- Ta2Mo2O11 (R-3m): CHGNet 0.3.0+D3(BJ) (machine-learned potential) cell volume (hexagonal axes) 709.5 Å³, number of formula units Z 3